Simulation summary

According to r²SCAN+rVV10, NaBa$_{4}$Bi$_{3}$O [I4/mcm] has a mean Bader atomic volume of sodium of 12.3 Å³, a mean Bader atomic volume of barium of 30.3 Å³, a mean Bader atomic volume of bismuth of 57.3 Å³ and a mean Bader atomic volume of oxygen of 19.2 Å³.
According to DFT (r2SCAN), La$_{4}$Ru$_{2}$Sn [Cc] has a mean Bader atomic volume of lanthanum of 25.5 Å³, a mean Bader atomic volume of ruthenium of 30.2 Å³ and a mean Bader atomic volume of tin of 36.1 Å³.